Calculated properties

* ZnCuRh2Sc4 (space group R-3m): DFT-r2SCAN unit cell volume (hexagonal axes, 24 atoms) 410.7 Å³, volume per atom 17.11 Å³
* GdB6 (space group Pm-3m): LAK conventional cell volume 69.58 Å³, number of formula units Z 1, volume per atom 9.940 Å³